diffusion Monte Carlo on cohesion (with LDA's fixed nodes) run on α-AlF3 (space group R-3c) finished: E_coh (DMC) = 5.47 eV per atom [experiment: cohesive energy 5.35 eV per atom (heats of formation)]